compound & symmetry & functional & result \\
\hline
BiYbBr6 & R3, rhombohedral & hybrid DFT (HSE06) & highest Yb on-site moment magnitude within atom-centered spheres 0.98 Bohr magnetons \\
TiO & Pmm2, orthorhombic & hybrid DFT (HSE06) & highest Ti on-site moment magnitude within atom-centered spheres 0.56 Bohr magnetons \\
VCs2I4Br2 & P-1, triclinic & hybrid DFT (HSE06) & highest V on-site moment magnitude within atom-centered spheres 1.10 Bohr magnetons \\
GaBi2CaO6 & R3, rhombohedral & hybrid DFT (HSE06) & highest O on-site moment magnitude within atom-centered spheres 0.19 Bohr magnetons; highest Bi on-site moment magnitude within atom-centered spheres 0.12 Bohr magnetons \\
Cr(NH3)4ICl2 & C2/m & hybrid DFT (HSE06) & highest Cr on-site moment magnitude within atom-centered spheres 2.56 Bohr magnetons \\
6H-perovskite Ir2LuBa3O9 & - & hybrid DFT (HSE06) & highest Ir on-site moment magnitude within atom-centered spheres 0.19 Bohr magnetons \\
Nb2TaTe4Se2 & P3m1, trigonal & hybrid DFT (HSE06) & highest Nb on-site moment magnitude within atom-centered spheres 0.66 Bohr magnetons; highest Ta on-site moment magnitude within atom-centered spheres 0.44 Bohr magnetons \\
Os2OBr8 & C2/m, monoclinic & hybrid DFT (HSE06) & highest Os on-site moment magnitude within atom-centered spheres 0.98 Bohr magnetons; highest Br on-site moment magnitude within atom-centered spheres 0.13 Bohr magnetons \\
LaTi2O5 & Pmmn & hybrid DFT (HSE06) & highest Ti on-site moment magnitude within atom-centered spheres 0.47 Bohr magnetons \\
PdCu3Cl8 & C2/m, monoclinic & hybrid DFT (HSE06) & highest Cu on-site moment magnitude within atom-centered spheres 0.66 Bohr magnetons; highest Cl on-site moment magnitude within atom-centered spheres 0.14 Bohr magnetons \\
Fe2KCsI8 & C2/m, monoclinic & hybrid DFT (HSE06) & highest Fe on-site moment magnitude within atom-centered spheres 3.89 Bohr magnetons; highest I on-site moment magnitude within atom-centered spheres 0.12 Bohr magnetons \\
TiRhMnO6 & P-31c, trigonal & hybrid DFT (HSE06) & highest Mn on-site moment magnitude within atom-centered spheres 2.69 Bohr magnetons; highest Rh on-site moment magnitude within atom-centered spheres 0.51 Bohr magnetons \\
URb2Cl6 & C2/m, monoclinic & hybrid DFT (HSE06) & highest U on-site moment magnitude within atom-centered spheres 1.87 Bohr magnetons \\
EuNiO2H2Cl2 & P3m1, trigonal & hybrid DFT (HSE06) & highest Eu on-site moment magnitude within atom-centered spheres 6.68 Bohr magnetons; highest Ni on-site moment magnitude within atom-centered spheres 1.74 Bohr magnetons; highest Cl on-site moment magnitude within atom-centered spheres 0.10 Bohr magnetons \\
MnLi2Ge3O8 & R-3m, rhombohedral & hybrid DFT (HSE06) & highest Mn on-site moment magnitude within atom-centered spheres 4.23 Bohr magnetons \\
MnBi2F8 & C2/m, monoclinic & hybrid DFT (HSE06) & highest Mn on-site moment magnitude within atom-centered spheres 4.37 Bohr magnetons \\